Calculated properties

Ge₃(BO₃)₂ (R3̄c)
functional: r2SCAN
r2SCAN-calculated ε_inf: 4.01

CaZnAsH (P3m1)
functional: r2SCAN
r2SCAN-calculated ε_inf: 9.25